DFT results

formula	space group	observed	theory	50 K vibrational entropy [J/(mol K)]	100 K vibrational entropy [J/(mol K)]	200 K vibrational entropy [J/(mol K)]	298 K vibrational entropy [J/(mol K)]	600 K vibrational entropy [J/(mol K)]	1000 K vibrational entropy [J/(mol K)]
rhombohedral Y3CrO6	R-3	-	r2SCAN+U	8	36	113	184	336	459
monoclinic C6H8CdCl2N2	P21/m	-	r2SCAN+rVV10	36	89	177	249	428	602
cubic Cs2NiF6	Fm-3m	-	r2SCAN+U	49.5	110.7	205.2	275.4	417.6	528.3
α-Zn3P2	P42/nmc	standard entropy = 150.6 J/(mol K) (tetragonal, 298 K)	DFT-r2SCAN	25.5	65.5	128.5	172.0	255.5	318.0